hexagonal DyV6Sn6 (P6/mmm, no. 191)
functional: r²SCAN
plasma frequency: 1.91 eV
Fermi velocity v_F (rms): 3.05 ×10⁵ m/s
resistivity–mean free path product (ρλ): 44.3 ×10⁻¹⁶ Ω m²
lowest plasma frequency ω_p: 1.63 eV
Drude plasma energy (maximum over directions): 2.04 eV
ρλ product along the best axis: 39.9 ×10⁻¹⁶ Ω m²